formula	space group	theory	result
Sr3Zn	P4/mmm	LDA	unit cell volume 138.3 Å³; number of atoms in the cell 4
SnTi3	I4/mmm	r2SCAN	unit cell volume 143.5 Å³; number of formula units Z 2; volume per atom 17.94 Å³
cubic SnBaO3	Pm-3m	HSE06	unit cell volume 70.05 Å³; number of formula units Z 1
ZrTi3N4	Imma	GFN1-xTB (tight binding)	unit cell volume 302.5 Å³; number of formula units Z 4